compound	space group	case	functional	result
Al2 C1 Cr1 Ta3	Fd-3m, no. 227	-	r2SCAN meta-GGA	plasma frequency 2.25 eV; rms Fermi velocity 3.04 ×10⁵ m/s; resistivity times mean free path 32.0 ×10⁻¹⁶ Ω m²; spin polarisation of current -18 %
CuIn3P2Te2	P-4m2	Mg on Cu's site	r2SCAN+rVV10 with HSE06 band edges	transition level above valence band (+1/0) 0.80 eV; transition level below conduction band (+1/0) 0.01 eV
As1 Cs1 F6 Fe1	C2, no. 5	-	HSE06 hybrid DFT	computed least direct gap 4.11 eV
Au1 Ga2 Li1 Se4	I-4, no. 82	-	r2SCAN shifted to the HSE06 gap	computed onset above band gap 0.08 eV; onset of direct absorption at 10 per μm 2.82 eV; direct absorption at 589 nm 4.1 per μm; efficiency of an ideal solar cell 0.5 μm thick by direct absorption 25.8 %
wolframite-type InVO4	P2/c	Fe substituting for V, 1 in 4	r2SCAN+rVV10	computed widest gap near the Fermi level 1.542 eV; computed gap between filled and empty levels 1.542 eV
Cl6 Cs1 Hg2 Tl1	C2/c, no. 15	-	r2SCAN+rVV10	field gradient Vzz (Cs) -4.37 ×10²¹ V/m²; field gradient's asymmetry (Cs) 0.07; quadrupole coupling size (Cs) 0.362 MHz; highest NQR line (Cs) 0.078 MHz; field gradient Vzz (Tl) -9.80 ×10²¹ V/m²; field gradient's asymmetry (Tl) 0.25
HfZr2TiN4	P3m1	(11-20) surface, 7.7 Å film	HSE06 hybrid DFT	density of states within about 0.2 eV of the Fermi level 0.366 states/eV per atom
Cu2CdSnSe2S2	C2	F on S's site	DD-RSH-CAM	transition level above valence band (+1/-1) 1.06 eV; transition level below conduction band (+1/-1) 0.14 eV